Computed values

Q: What does r2SCAN meta-GGA give for ordered In0.5Al0.5Se [P-1] (on the lattice of InAlS2)?
A: The electronic DOS in a window of about ±0.2 eV centered on the Fermi energy is 0.035 states/eV per atom.

Task: estimate the HSE06 hybrid DFT result for Hf-site Sn (Sn_Hf) (next to 2 S and 4 Se) in a sheet of ordered Hf0.4Zr0.6S1.4Se0.6 (1 in 4).
Answer: conduction band minimum below the vacuum level 5.4 eV

Task: estimate the r²SCAN+U+rVV10 result for NH4FeBr3 [P1].
Answer: net magnetization 0.0 μB per atom

Q: What does r2SCAN meta-GGA give for the (001) facet of Ir2CaB2 [Fddd] (outermost layer Ir, subsurface CaB2)?
A: The outward displacement of the outermost Ir atoms relative to the slab centre is -0.20 Å.

Q: What does r²SCAN+rVV10 with HSE06 band edges give for LaS (100) deposited on Cu2O (110) (remark: this method failed a lab check: a barrier's change between two metals on one substrate)?
A: The barrier height ΦBn is 0.36 eV and the barrier height ΦBp is 1.60 eV.

Task: estimate the r2SCAN meta-GGA result for RbRhAs2O7 [P-1].
Answer: VB1–VB2 splitting 0.07 eV

Task: estimate the r2SCAN meta-GGA result for CuMgP2O7 [P-1].
Answer: cv at 298 K 0.676 kJ/(kg K)

Q: What does r²SCAN+rVV10 give for SnInTe2 [R-3m]?
A: The width of the hyperbolic region is 0.00 eV and the average interband ε₂ between 800 and 2500 nm is 17.

Q: What does r2SCAN meta-GGA give for Sc6P2S3 [C2/m]?
A: The spectral position of the reflectivity minimum is 470 nm and the reflectance at the local minimum of the reflection spectrum is 25 %.

Q: What does r²SCAN+U give for NbFeMn2O6 [R3] (at 300 K)?
A: The lattice thermal conductivity is 5.1 W/mK, the κL (isotopically pure) is 5.1 W/mK, the κL at 100 nm grain size is 3.5 W/mK, the thermal diffusivity of the lattice is 1.7 mm²/s, the constant-volume heat capacity is 2.95 MJ/(m³ K) and the heat-capacity-weighted anharmonic phonon linewidth as a percentage of frequency is 3.1.

Task: estimate the DFT (PBEsol) result for Sn4AgAuCo2 [C2/m].
Answer: electronic DOS in a window of about ±0.4 eV centered on the Fermi energy 0.616 states/eV per atom, modulus of rigidity (Hill average) 44.02 GPa, Young's modulus (Voigt–Reuss–Hill average) 116.7 GPa, highest phonon frequency at q = 0 for the cell used in the calculation 231.2 cm-1, ν_VRH 0.326 and polycrystalline longitudinal sound velocity 4.167 km/s

Q: What does r2SCAN meta-GGA give for Ga5CuS8 [C2]?
A: The 3d-projected electron count per Cu site in the occupied bands is 9.7, the occupied Cu 3d band center relative to the valence band maximum is -1.25 eV, the 4s-projected electron count per Ga site in the occupied bands is 1.0, the occupied Ga 4s band center relative to the valence band maximum is -8.37 eV, the 4p-projected electron count per Ga site in the occupied bands is 1.7 and the 3p-projected electron count per S site in the occupied bands is 4.6.

Q: What does r²SCAN shifted to the HSE06 gap give for MgBa3Ge2 [Ibam]?
A: The refractive index na at 589 nm is 4.29, the nb(589 nm) is 3.86 and the c-axis refractive index at 589 nm is 3.96.

Task: estimate the r²SCAN + spin-orbit coupling result for hole transport in AuLiF4 [C2/c] (remark: The holes are so heavy that they may hop rather than move in bands, which the calculation assumes).
Answer: (PF/τ)_max (300 K) 13 ×10¹⁰ W/(m K² s), (PF/τ)_max (600 K) 13 ×10¹⁰ W/(m K² s) and (PF/τ)_max (900 K) 11 ×10¹⁰ W/(m K² s)

Task: estimate the DFT (PBEsol) result for SnRhTiLi [F-43m].
Answer: frequency of the lowest Γ-point optical mode (negative values denote imaginary frequencies) 189.8 cm-1, mean clamped-ion dielectric constant 20.80, orientationally averaged refractive index in the long-wavelength limit 4.561 and birefringence (ne − no) 0.000

Q: What does r2SCAN meta-GGA give for B2 ZnPr?
A: The density of electronic states at εF is 1.03 per eV per atom.

Task: estimate the HSE06 hybrid DFT result for the (11-20) facet of CuYP [P-6m2] (11.7 Å film).
Answer: theoretical band gap 0.0 eV

Task: estimate the r2SCAN meta-GGA result for Pt4La2LiGe3 [P-4m2].
Answer: density of electronic states at εF 0.47 per eV per atom

Task: estimate the r²SCAN+rVV10 result for Ga2Mg3Se6 [R3].
Answer: max. phonon frequency 360 cm-1, highest zone-center longitudinal optical phonon frequency 356 cm-1, first moment of the normalized phonon density of states 178 cm-1, equivalent Debye temperature for the first phonon frequency moment 342 K, largest gap in the phonon spectrum 28 cm-1 and zero-point vibrational energy (ZPVE) 33.1 meV/atom

Task: estimate the r2SCAN meta-GGA result for ZnHf2Si2 [C2/m].
Answer: average interband ε₂ between 800 and 2500 nm 39

Task: estimate the r2SCAN meta-GGA result for GaFe8Ge2 [Immm].
Answer: 3d-projected electron count per Fe site in the occupied bands 6.8, centroid of the occupied Fe 3d PDOS (EF = 0) -2.78 eV, 4s-projected electron count per Ga site in the occupied bands 1.3, centroid of the occupied Ga 4s PDOS (EF = 0) -7.84 eV, 4p-projected electron count per Ga site in the occupied bands 2.8 and centroid of the occupied Ga 4p PDOS (EF = 0) -3.94 eV

Task: estimate the r²SCAN + spin-orbit coupling result for C14H10N2O [P21].
Answer: r2SCAN+SOC band gap 2.31 eV

Q: What does r2SCAN meta-GGA give for Sr2ZrNbO6 [P4/mmm]?
A: The logarithmic volume derivative of the magnetic moment is 1.21 and the bulk modulus under hydrostatic loading is 175 GPa.

Q: What does HSE06 hybrid DFT give for C7H5CuN5O3 [P-1]?
A: The theoretical minimum direct energy gap is 4.02 eV.